We ran PBEsol+DMFT at 600 K on ZnMn2O4 (No. 88) (double counting: following, kelvin: 600) and found that its magnetic ions' share of the states at the poorer edge of the gap by DMFT, taken as 0 if there is no gap or a wide band sets it is 62 %.
When K2CuTaO4 (P4/mmm) is calculated with r²SCAN, the density is 5.32 g/cm³, the energy above competing phases is 6 meV/atom and the cohesive energy is 5.35 eV/atom.